First-principles data

r2SCAN gives Cr2UO6 (P-31m) a strongest infrared line of 457 cm⁻¹, a strength of the strongest infrared line of 4136 km/mol per formula unit, a strength per volume of all the infrared lines of 110.37 km/mol per Å³, a share of the strongest infrared line in the strength of all of 38 % and a highest vibration at Γ, without the longitudinal shift of 707 cm⁻¹.